CaPb2(BO3)2 (C2/m) by r2SCAN meta-GGA => volume of the conventional unit cell (22 atoms) 289.7 Å³